Simulation summary

Q: What does r2SCAN, for the best-conducting or the mean polarisation give for Ca2Pd2Ge (Fdd2) (remark: above a zero of ε1 at 0.16 eV that is too damped to count)?
A: The lowest plasmon excitation energy (polarization-averaged or polarized along the best-conducting direction) is 10.81 eV.

Task: estimate the AMSET without the carriers' screening of phonons (r2SCAN's bands fitted to HSE06's, with spin-orbit coupling) result for Li1 Rh1 S2 (R-3m) (temperature: 300, bands: hse06, carriers: holes, doping: 19).
Answer: Seebeck coefficient calculated with AMSET at 300 K and a hole concentration of 10¹⁹ cm⁻³ 501 μV K⁻¹

Task: estimate the r2SCAN result for Cr1 O1 Te2 Y1 (C2/m).
Answer: V/N 21.6 Å^3/atom

Task: estimate the r2SCAN+rVV10 result for zircon-type ScVO4 (I41/amd).
Answer: energy gain upon hole self-trapping 0.21 eV and depth of the hole polaron level 0.71 eV

Q: What does PBEsol give for Ge4 Nb1 W1 (P4/mmm)?
A: The formation energy is -0.21 eV per atom.

Task: estimate the r2SCAN+rVV10 result for Cl3 Rh1 Te6 (R-3c).
Answer: crystal density 5.58 g/cc, formation energy with respect to competing phases -20 meV atom⁻¹ and atomization energy per atom 2.97 eV per atom

Q: What does LDA give for InGaS2 (P3m1)?
A: The theoretical E_g^dir is 0.709 eV.

Task: estimate the r2SCAN result for Ce3 Sb5 Ti1 (P6_3/mcm) (remark: the magnetic order is undecided).
Answer: magnetic moment 0.34 μB per atom

Q: What does LDA give for Cl1 Cs4 F3 (Pm-3m)?
A: The hole eff. mass (directional harmonic avg.) is 1.216 mₑ.

Q: What does HSE06@PBE give for Al2 As1 P1 (P3m1) (-1% uniaxial strain along [0001])?
A: The theoretical electronic band gap is 2.36 eV.

Task: estimate the LDA result for a neutral Ga-on-In antisite in CuPt-ordered InGaP2 (R3m) (28-atom cell).
Answer: theoretical largest spacing between adjacent energy levels near the Fermi level 0.550 eV and theoretical gap between the highest occupied and lowest unoccupied levels 0.550 eV
In experiments on undoped InGaP2 (CuPt-ordered, R3m), the band gap is 1.8 eV (298 K, spontaneously ordered sample, approximate value).

Task: estimate the r2SCAN result for Li3 O4 V1 (P6_3mc).
Answer: hydrostatic charge constant (d_h) 1.6 pC/N, lowest eigenvalue of the piezoelectric strain tensor d_3jk (field along polar axis 3) -4.3 pC/N, maximum shear piezoelectric coefficient 12.1 pC/N and k²_max (thickness-shear mode) 8.5 %

Task: estimate the HSE06 result for S1 Sn1 Tl1 (P-3m1).
Answer: theoretical electronic band gap 0.46 eV

Task: estimate the r2SCAN result for Rh1 Zn2 (P4/mmm).
Answer: magnetic moment 0.00 μB per atom

Task: estimate the PET-OMat-S (machine-learned potential) result for cubic BN.
Answer: mean κ_lat (T = 300 K) 758.9 W/(m K) and isotopically pure lattice thermal conductivity κ_pure at 300 K, averaged over x, y and z 1579 W/(m K)
As measured, it has a thermal conductivity of 6 W/(cm K) (cubic, 300 K).

Q: What does r2SCAN0 give for LuYCl6 (R-3)?
A: The magnetic moment is 0.00 μB per atom.